* potassium bismuth telluride (KBiTe2) (space group R3m, No. 160): PBEsol unit-cell volume (hexagonal axes) 434.6 Å³, number of formula units Z 3
* Ti2N2BrCl (space group Pc, No. 7): r2SCAN+rVV10 unit cell volume 265.1 Å³, number of formula units Z 2, volume per atom 22.09 Å³
* FeTe2O5Br (space group P21/c, No. 14): LDA (remark: it relaxed far from the starting structure) unit cell volume 1097 Å³, number of atoms in the cell 72, volume per atom 15.23 Å³
* MgNbI4 (space group R-3m): r2SCAN+D3(BJ) volume of the unit cell (hexagonal axes, Z = 3) 569.3 Å³
* strontium phosphide (SrP3) (space group C2/m, No. 12): r2SCAN volume of the unit cell 717.8 Å³, number of atoms in the cell 32
* Pr2O2Se (space group P-3m1, No. 164): MACE-MPA-0 (machine-learned potential) cell volume (Z = 1) 101.8 Å³
* Cd3MgS2Se2 (space group R3m, No. 160): PBEsol conventional cell volume (hexagonal axes) 620.4 Å³, number of formula units Z 3
* Ru2CO (space group I41/amd, No. 141): r2SCAN unit cell volume (Z = 4) 170.2 Å³
* intermetallic Mn2Pt2Ni7 (space group C2/m, No. 12): PET-OMat-S (machine-learned potential) cell volume V 268.3 Å³, number of atoms in the cell 22, volume per atom 12.20 Å³
* In3AlN2P2 (space group Cmm2): PBEsol volume of the conventional unit cell (16 atoms) 300.7 Å³, volume per atom 18.79 Å³
* tin rhenium selenide (SnReSe4) (space group P-6m2, No. 187): LDA unit-cell volume 128.6 Å³, number of formula units Z 1
* calcium rhodium tin germanide (CaRh3SnGe) (space group P-6m2, No. 187): rev-vdW-DF2 cell volume V (6 atoms) 114.7 Å³